Computed values

Ba₆Se₃SBr₂ [No. 12]
functional: r2SCAN+rVV10
energy above the hull (EAH): 4 meV/atom
atomization energy per atom: 4.55 eV/atom
density of states at the Fermi level: 0.33 per eV per atom
bare linear specific-heat coefficient γ_b: 9.4 mJ/(mol K²)
mass per unit volume: 4.96 g/cm³

TiNiRhGa intermetallic [No. 216]
functional: r²SCAN
energy above the hull (EAH): 53 meV/atom
atomization energy per atom: 5.10 eV/atom
density of states at the Fermi level: 0.16 per eV per atom
bare linear specific-heat coefficient γ_b: 1.52 mJ/(mol K²)
mass per unit volume: 8.65 g/cm³

Hf₂ZrSn intermetallic [No. 63]
functional: r²SCAN
energy above the hull (EAH): 8 meV/atom
atomization energy per atom: 5.79 eV/atom
density of states at the Fermi level: 0.50 per eV per atom
bare linear specific-heat coefficient γ_b: 4.68 mJ/(mol K²)
mass per unit volume: 10.31 g/cm³
SOC-corrected formation energy: -0.367 eV/atom

lanthanum nickel gold germanide (LaNiAuGe₂) [No. 129]
functional: r²SCAN
energy above the hull (EAH): 0.0 meV/atom
atomization energy per atom: 4.68 eV/atom
density of states at the Fermi level: 0.36 per eV per atom
bare linear specific-heat coefficient γ_b: 4.25 mJ/(mol K²)
mass per unit volume: 9.57 g/cm³
SOC-corrected formation energy: -0.732 eV/atom